| Crystal | Symmetry | Functional | Cell volume V (hexagonal axes, Z = 3) [Å³] |
|---|---|---|---|
| zinc chloride (ZnCl₂) | R3̄m | PET-OMAD-S+D3(BJ) (machine-learned potential) | 178.7 |